Computed values

Calculations on TaNbAgCo3 in R3m with r²SCAN (remark: doubtful: the cells may be in different spin or electronic states, so their differences needn't come from the stated change) yield a ΔE$_{f}$ of 0.31 eV per atom.
Calculations on Ni$_{5}$Ir$_{2}$Ga in Fmmm, No. 69 with r²SCAN yield a n(Ni 3d) per atom summed over filled states of 8.8, an occupied Ni 3d band centre relative to E$_{F}$ of -2.22 eV, a n(Ir 5d) per atom summed over filled states of 8.0, an occupied Ir 5d band centre relative to E$_{F}$ of -3.57 eV, a n(Ga 4s) per atom summed over filled states of 1.3 and an occupied Ga 4s band centre relative to E$_{F}$ of -7.91 eV.
Calculations on half-Heusler NdPdBi (600 K) with r2SCAN+rVV10 yield a phonon frequency at which cumulative κ$_{lat}$ reaches 50% of the total of 51 cm⁻¹ and a phonon frequency at which cumulative κ$_{lat}$ reaches 90% of the total of 95 cm⁻¹.
With r2SCAN with HSE06 band edges, we obtain for the H$_{i}$ defect in rhombohedral LiNbO$_{3}$ in R3c, No. 161 a transition level ε(0/+) measured from the VBM of 4.32 eV and a transition level ε(0/+) measured down from the CBM of 0.72 eV.
With r²SCAN, we obtain for Zr$_{3}$Ta$_{3}$FeGa$_{2}$ in P$\bar{6}$2m, No. 189 a lightness (L*) of 76, a color coordinate a* of 1, a CIELAB yellow-blue coordinate b* of 3 and a chroma C* of 3.
Calculations on Hf3V8Al in R3m with r²SCAN yield a net spin magnetisation including spin-orbit coupling of 0.89 μB per formula unit.
With r2SCAN+rVV10, we obtain for Re (0001) on a δ-MoN-structured MoN (0001) substrate a W$_{sep}$ of 4.08 J/m², an adhesion energy W$_{ad}$ (capped at twice the metal's surface energy) of 4.08 J/m², a contact angle of 74 deg and an interfacial spacing d of 1.06 Å.
With r²SCAN, we obtain for a dilute Zn impurity in rock-salt VN (remark: it replaces V) a heat of solution ΔH$_{sol}$ at the solubility limit of 1.36 eV and a volume change ΔV of 1.2 Å³ per solute atom.
With r²SCAN, we obtain for Ni$_{3}$InGe$_{2}$ in P6/mmm, No. 191 a n(Ni 3d) per atom summed over filled states of 8.9, an occupied Ni 3d band centre relative to E$_{F}$ of -2.43 eV, a n(In 5s) per atom summed over filled states of 1.4, an occupied In 5s band centre relative to E$_{F}$ of -6.15 eV, a n(In 5p) per atom summed over filled states of 2.0 and an occupied In 5p band centre relative to E$_{F}$ of -3.93 eV.
Calculations on Ti$_{3}$NTe in Cmcm, No. 63 with r²SCAN yield a net spin magnetisation including spin-orbit coupling of 0.38 μB per formula unit.
Calculations on SrAu4Si in Cmcm with r²SCAN yield a n(Au 5d) per atom summed over filled states of 9.7, an occupied Au 5d band centre relative to E$_{F}$ of -4.83 eV, a n(Si 3p) per atom summed over filled states of 3.2 and an occupied Si 3p band centre relative to E$_{F}$ of -4.01 eV.
Calculations on PuIClF in R3m with r2SCAN+rVV10 yield an effective density of states in the valence band at room temperature of 8.4e+20 per cm³, an energy offset ΔE to the next same-spin valence band of 0.20 eV and a splitting between the highest spin-up and highest spin-down valence states of 0.94 eV.
Calculations on CrPt$_{5}$P in P4/mmm, No. 123 (ferromagnetic order) with r2SCAN-L (remark: doubtful: it includes the strain energy of another functional's geometry) yield a ΔE$_{f}$ of -0.31 eV per atom.
Calculations on ScIrPdGa in I-4m2 with r²SCAN yield a ΔE$_{f}$ of -0.87 eV per atom.
Calculations on Ba2CuZnFe2F14 in C2/c with r2SCAN+U yield an E_above_hull of 18 meV per atom and a theoretical density of 4.94 g/cm3.
Calculations on amorphous Sn72Hf28 oxide with r2SCAN with HSE06's shift (remark: a learned potential made the glass) yield a calculated band gap energy by the Tauc method of 3.029 eV and a refractive index at 633 nm of 2.059.
Calculations on TaB (111) on a ScGe$_{2}$ (001) substrate with r2SCAN+rVV10 yield a W$_{sep}$ of 3.18 J/m², a minimum interfacial distance of 2.07 Å and a contact potential difference Φ(TaB) − Φ(ScGe$_{2}$) of 0.27 eV.
Calculations on CaZn$_{2}$GeSi in I$\bar{4}$m2, No. 119 with HSE06 yield a lowest ω$_{opt}$(Γ) (< 0 if imaginary) of -73.05 cm⁻¹.
With r2SCAN+rVV10, we obtain for SrS$_{2}$ (112) on a hexagonal MoS$_{2}$ (0001) substrate a W$_{sep}$ of 0.430 J/m², a minimum interfacial distance of 2.95 Å and an interface dipole of -0.578 eV.
Calculations on BaSiTeO6 in P312 with r²SCAN yield a calculated band gap of 4.19 eV.
With r2SCAN with HSE06 band edges, we obtain for the V$_{O}$ defect in Ba$_{3}$(BO$_{3}$)P in P6$_{3}$/mmc, No. 194 (remark: further charges may be stable) a zero-phonon energy for electron capture at a centre of charge +1 of 1.42 eV, a structural relaxation energy after a defect of charge +1 captures an electron of 0.78 eV, a ⟨ħω⟩ (e⁻ capture, initial q = +1) of 71 meV, a lower bound to the Huang-Rhys S factor for electron capture at a centre in charge state +1 of 10.9, a configuration-coordinate crossing-point barrier for electron capture by the +1 charge state of 0.13 eV and an E$_{em}$ (radiative e⁻ capture, initial charge +1) of 0.65 eV.
With r2SCAN with HSE06 band edges, we obtain for the V$_{Ga}$ defect in perovskite YGaO$_{3}$ (in the growth environment that most promotes this defect) (remark: further charges may be stable) a defect formation energy at mid-gap of 1.32 eV.
Calculations on ordered Sn$_{0.125}$Ge$_{0.875}$ in P$\bar{4}$3m, No. 215 (600 K) with r²SCAN yield a phonon frequency at which cumulative κ$_{lat}$ reaches 50% of the total of 47 cm⁻¹ and a phonon frequency at which cumulative κ$_{lat}$ reaches 90% of the total of 125 cm⁻¹.
With r2SCAN+rVV10, we obtain for ordered Hg$_{0.75}$Zn$_{0.25}$S in P$\bar{4}$3m, No. 215 (300 K) a cubic anharmonicity of the forces at classical thermal amplitudes as a percentage of the harmonic term of 25, a percentage share of four-phonon interactions in the scattering of heat-conducting phonons of 43 and a coherences' conductivity κ$_{C}$ as a percentage of total lattice thermal conductivity of 28.
With r²SCAN, we obtain for Ag$_{3}$O in P$\bar{3}$1m, No. 162 (remark: may be too low, without LO-TO splitting) a maximum phonon frequency of 392 cm⁻¹.
Calculations on Fe$_{2}$Ir$_{5}$Si in Pbam, No. 55 with GGA-PBEsol (remark: not the ground state) yield a lowest ω$_{opt}$(Γ) (< 0 if imaginary) of 54.12 cm⁻¹.
With r2SCAN+U and HSE06, we obtain for CrNbO4 in I41md a largest ω$_{LO}$ among the polar modes of 820 cm⁻¹.
With G0W0 with spin-orbit coupling, we obtain for YTa3O9 in P21/m a calculated band gap of 5.23 eV.
With r²SCAN, we obtain for hexagonal MnAs a highest magnetic moment on any atom of 3.73 Bohr magnetons, a J$_{s}$ of 1.23 T, an abs((N_↑ − N_↓)/(N_↑ + N_↓)) at E$_{F}$ of 7 % and an energy of the lowest non-ferromagnetic order relative to the ferromagnetic state of 75 meV per magnetic atom. Experimentally, it has an ordered moment of 2.7 μB (powder, for Mn, 293 K, form factor extrapolated to H = 0, neutron diffraction) and a saturation magnetisation of 1.09 T (0 K).
With r2SCAN+rVV10, we obtain for ilmenite-type TlSbO$_{3}$ in R$\bar{3}$, No. 148 a nearest-neighbour Sb–O distance of 2.00 Å and a nearest-neighbour Tl–O distance of 2.54 Å.
Calculations on MgNb2V2O8 in C2 with r2SCAN+U yield an E_above_hull of 72 meV per atom and a theoretical density of 4.38 g/cm3.
Calculations on an Ag vacancy (VAg) in Ag2 Hg1 S1 Sn1 Te3 in Cm, no. 8 (optimal growth conditions for forming the defect) with r2SCAN+rVV10 with HSE06 band edges yield a defect formation energy at mid-gap of 0.31 eV.